Computed values

TaMn2S6 (space group No. 12) was studied in r²SCAN-L (remark: other calculations of this phase find no net moment), where its total spin moment equals 5.22 μB per formula unit.
CsNiP3O9 (space group No. 146) was studied in revTPSS (remark: other calculations of this phase find no net moment), where its total spin moment equals 2.00 μB per formula unit.
Within DFT-HSE06, Mg2RuO4 (space group No. 91) is found to have a total spin moment of 0.00 μB per formula unit.
MgMoTe2Cl2 (space group No. 156) was studied in rev-vdW-DF2, where its total spin moment equals 0.00 μB per formula unit.
Within r²SCAN+U, lithium vanadium fluorophosphate (LiV(PO4)F) (space group No. 2) (remark: the magnetic order is undecided) is found to have a total spin moment of 2.0 μB per formula unit.
Within DFT-HSE06, Mn2Hg5 (space group No. 127) (remark: other calculations of this phase find no net moment) is found to have a total spin moment of 8.80 μB per formula unit.
Within DFT-r2SCAN, Ru3Pd (space group No. 164) (remark: the magnetic order is undecided) is found to have a total spin moment of 0.37 μB per formula unit.
Within DFT-r2SCAN, MnInBi2 (space group No. 122) is found to have a total spin moment of 4.0 μB per formula unit.
CrF3 (space group P6322) was studied in r²SCAN+U+rVV10, where its total spin moment equals 0.00 μB per formula unit.
Within DFT-HSE06, CrTi3O8 (space group Cmmm) is found to have a total spin moment of 0.00 μB per formula unit.
NiFe2 (space group I4/mmm) was studied in AM05, where its total spin moment equals 5.46 μB per formula unit.
Within r²SCAN+rVV10, In2Ga3As3S3 (space group No. 25) is found to have a total spin moment of 0.00 μB per formula unit.
Within OFR2, A15 Cr3Ga (space group No. 223) is found to have a total spin moment of 0.00 μB per formula unit.
Cu3Ni3Te8 (space group No. 166) was studied in DFT-r2SCAN, where its total spin moment equals 1.46 μB per formula unit.
Within PBEsol+SOC, CaVNiAs2 (space group No. 119) (remark: other calculations of this phase find no net moment) is found to have a total spin moment of 0.99 μB per formula unit.
Within DFT (LDA), Fe2Co3Pt4 (space group C2/m) is found to have a total spin moment of 11.94 μB per formula unit.
Within DFT-r2SCAN, Li4OsO5 (space group No. 2) is found to have a total spin moment of 0.00 μB per formula unit.
Lu2CdSe4 (space group Fd-3m) was studied in r²SCAN+rVV10, where its total spin moment equals 0.00 μB per formula unit.
cuprous chromite (CuCrO2) (space group No. 12) was studied in PW91, where its total spin moment equals 0.00 μB per formula unit.
YNi4B (space group No. 191) was studied in DFT-PBE, where its total spin moment equals 0.00 μB per formula unit.
PbSi2O6 (space group P-31m) was studied in r²SCAN+rVV10, where its total spin moment equals 0.00 μB per formula unit.
Mn5FeCo6 (space group No. 65) was studied in DFT-HSE06, where its total spin moment equals 29.92 μB per formula unit.
Within DFT-r2SCAN, Mn2ZnCoGe2 (space group No. 187) (remark: another spin order may be lower) is found to have a total spin moment of 7.34 μB per formula unit.
Within DFT-r2SCAN, Mn4PdZn (space group No. 123) is found to have a total spin moment of 0.00 μB per formula unit.